Calculated properties

Ag₄(SeO₄)I₂ [Pna2₁] by r²SCAN + SOC -> magnitude of the valence-band spin splitting 0.00 meV, spin splitting of the conduction band 0.00 meV, k-linear conduction-band spin-splitting coefficient 0.05 eV Å
C₁₁H₁₈N₄O₂S₂ [P1̄] by r²SCAN + SOC -> magnitude of the valence-band spin splitting 0.00 meV, spin-splitting parameter α of the valence band 0.00 eV Å, spin splitting of the conduction band 0.00 meV, k-linear conduction-band spin-splitting coefficient 0.00 eV Å